In₅GaI₆ (C2/m) was studied in r2SCAN+rVV10, where its number of 5p electrons per iodine atom in filled states equals 5.2 and its occupied I 5p band center relative to the valence band maximum equals -2.99 eV.
Within r2SCAN meta-GGA, SrEuZn₂O₂S₂ (P3m1) is found to have a number of 5d electrons per europium atom in filled states of 1.0, an E_F-referenced center of mass of the occupied Eu 5d partial DOS of -5.46 eV, a number of 4f electrons per europium atom in filled states of 6.9, an E_F-referenced center of mass of the occupied Eu 4f partial DOS of -0.25 eV, a number of 3d electrons per zinc atom in filled states of 9.9 and an E_F-referenced center of mass of the occupied Zn 3d partial DOS of -8.93 eV.
AcH₃F₆ (R3m) was studied in r2SCAN meta-GGA, where its number of 2p electrons per fluorine atom in filled states equals 5.6 and its occupied F 2p band center relative to the valence band maximum equals -1.28 eV.
InCrF₆ (R-3) was studied in r2SCAN+U, where its number of 5s electrons per indium atom in filled states equals 0.4, its occupied In 5s band center relative to the valence band maximum equals -6.46 eV, its number of 5p electrons per indium atom in filled states equals 0.5, its occupied In 5p band center relative to the valence band maximum equals -4.68 eV, its number of 3d electrons per chromium atom in filled states equals 3.8 and its occupied Cr 3d band center relative to the valence band maximum equals -1.97 eV.
Within r2SCAN meta-GGA, V₅GaSn₂ (I4/mcm) is found to have a number of 5s electrons per tin atom in filled states of 1.4, an occupied Sn 5s band center relative to the valence band maximum of -8.26 eV, a number of 5p electrons per tin atom in filled states of 3.2 and an occupied Sn 5p band center relative to the valence band maximum of -3.23 eV.
Within r2SCAN meta-GGA, PdPtAu₂ (R3m) is found to have a number of 4d electrons per palladium atom in filled states of 9.4, an E_F-referenced center of mass of the occupied Pd 4d partial DOS of -2.10 eV, a number of 5d electrons per platinum atom in filled states of 9.0, an E_F-referenced center of mass of the occupied Pt 5d partial DOS of -2.69 eV, a number of 5d electrons per gold atom in filled states of 9.7 and an E_F-referenced center of mass of the occupied Au 5d partial DOS of -4.08 eV.
Within r2SCAN+rVV10, Pt₃IrS₈ (R-3m) is found to have a number of 5d electrons per platinum atom in filled states of 8.2, an E_F-referenced center of mass of the occupied Pt 5d partial DOS of -4.11 eV, a number of 5d electrons per iridium atom in filled states of 7.4, an E_F-referenced center of mass of the occupied Ir 5d partial DOS of -2.83 eV, a number of 3p electrons per sulfur atom in filled states of 4.4 and an E_F-referenced center of mass of the occupied S 3p partial DOS of -3.50 eV.
Within r2SCAN meta-GGA, orthorhombic Gd₂Si₂O₇ (Pnma) is found to have a number of 5d electrons per gadolinium atom in filled states of 1.1, an occupied Gd 5d band center relative to the valence band maximum of -2.72 eV, a number of 4f electrons per gadolinium atom in filled states of 7.1, an occupied Gd 4f band center relative to the valence band maximum of -2.11 eV, a number of 3p electrons per silicon atom in filled states of 0.9 and an occupied Si 3p band center relative to the valence band maximum of -3.81 eV.